Computed values

C6H8Cl2N2Ni (space group P2/c) was studied in rVV10, where its conventional cell volume (Z = 2) equals 411.8 Å³. BrClN (space group P-1) was studied in HSE06+D3(BJ), where its unit cell volume equals 165.9 Å³ and its number of atoms in the cell equals 6. AlMg₃ (space group P6₃/mmc) was studied in DFT-r2SCAN, where its cell volume equals 164.8 Å³, its number of atoms in the cell equals 8 and its volume per atom equals 20.60 Å³. Cd₂Ir₉Mg (space group Imm2) was studied in HSE12, where its unit cell volume equals 351.4 Å³ and its number of atoms in the cell equals 24. Within DFT-PBEsol, Ir₇W (space group Fm-3m) is found to have a unit cell volume (Z = 4) of 454.0 Å³. Within r2SCAN+D3, CeP₂S₇Tl₂ (space group P2₁/c) (remark: D3 may have made this false) is found to have a unit cell volume of 1216 Å³ and a number of atoms in the cell of 48. Within SevenNet-l3i5 (machine-learned potential), AuCuGa₂La (space group P4/nmm) is found to have a conventional cell volume (10 atoms) of 199.7 Å³. rock-salt caesium chloride was studied in DFT-r2SCAN, where its cell volume equals 343.4 Å³, its number of formula units Z equals 4 and its volume per atom equals 42.93 Å³. Within SCAN, copper thiocyanate (CuSCN) (space group Pbca) is found to have a unit cell volume of 510.7 Å³ and a number of formula units Z of 8. GaN₂Sc (space group R-3m) was studied in DFT-PBEsol, where its unit cell volume (hexagonal axes) equals 247.6 Å³, its number of formula units Z equals 6 and its volume per atom equals 10.32 Å³. C6H8B2O4 (space group P-1) was studied in r2SCAN+D3(BJ), where its volume of the conventional unit cell equals 174.2 Å³ and its number of atoms in the cell equals 20. caesium hexafluoroantimonate (CsSbF₆) (space group R-3) was studied in SevenNet-l3i5 (machine-learned potential), where its conventional cell volume (hexagonal axes) equals 472.1 Å³ and its number of atoms in the cell equals 24. AgAu (space group R-3m) was studied in DFT-r2SCAN, where its cell volume (hexagonal axes, Z = 3) equals 104.3 Å³. GaPtTaTe₅ (space group P-3m1) was studied in r2SCAN+rVV10, where its volume of the unit cell (16 atoms) equals 444.6 Å³ and its volume per atom equals 27.79 Å³. CoNiPt₂ (space group Pmmm) was studied in PET-OMat-S (machine-learned potential), where its cell volume V equals 53.50 Å³, its number of formula units Z equals 1 and its volume per atom equals 13.37 Å³. LiHfPd (space group P4/nmm) was studied in DFT-r2SCAN, where its volume of the conventional unit cell equals 102.4 Å³ and its number of atoms in the cell equals 6. Within DFT-r2SCAN, CdHgZn2Te4 (space group I-4) is found to have a unit cell volume of 507.8 Å³, a number of formula units Z of 2 and a volume per atom of 31.74 Å³. NaBiPb2O6 (space group P4mm) was studied in MACE-MPA-0 (machine-learned potential), where its cell volume (10 atoms) equals 168.8 Å³ and its volume per atom equals 16.88 Å³. Ge₂O₆Sn (space group Ibam) was studied in DFT-r2SCAN, where its unit cell volume equals 596.5 Å³ and its number of formula units Z equals 4. Within DFT-PBE, LaPb3 (space group Pm-3m) is found to have a unit cell volume (4 atoms) of 123.3 Å³. Within r2SCAN+rVV10, BiO₅Ru₂ (space group Pnma) is found to have a volume of the conventional unit cell of 359.4 Å³ and a number of atoms in the cell of 32. Cd₂Pb₂Se₅Sn (space group R3m) was studied in PET-MAD-S 1.6 (machine-learned potential), where its volume of the conventional unit cell (hexagonal axes, Z = 3) equals 790.5 Å³ and its volume per atom equals 26.35 Å³. Br₆CsOs (space group R-3m) was studied in MACE-MPA-0 (machine-learned potential), where its cell volume V (hexagonal axes) equals 941.7 Å³ and its number of atoms in the cell equals 24. Within PET-MAD-S 1.6 (machine-learned potential), AlGa₂InP₄ (space group Cm) is found to have a unit-cell volume of 346.3 Å³ and a number of formula units Z of 2. Within DFT-PBE, PdCuIn4 (space group I422) is found to have a unit-cell volume of 248.1 Å³ and a number of formula units Z of 2. HfRh4Ga3 (space group P4/mmm) was studied in DFT-r2SCAN, where its unit cell volume (8 atoms) equals 115.3 Å³. InGa3B2N6 (space group P3m1) was studied in optB88-vdW, where its unit cell volume equals 127.1 Å³ and its number of formula units Z equals 1. AlB2-type yttrium diboride was studied in PET-OMAD-S (machine-learned potential), where its volume of the unit cell equals 35.49 Å³ and its number of atoms in the cell equals 3. Cs₂I₉Pb₃Rb (space group P-3m1) was studied in PET-OMAD-S (machine-learned potential), where its volume of the conventional unit cell (Z = 1) equals 732.9 Å³. Within DFT-PBEsol, geikielite (magnesium metatitanate) (space group R-3) is found to have a volume of the conventional unit cell (hexagonal axes, Z = 6) of 306.3 Å³. Within r2SCAN+rVV10, Cu₂Ni₅Sb (space group I4/mmm) is found to have a cell volume (Z = 2) of 185.1 Å³. BaIrRh (space group Imma) was studied in DFT-HSE06, where its conventional cell volume equals 240.0 Å³ and its number of formula units Z equals 4.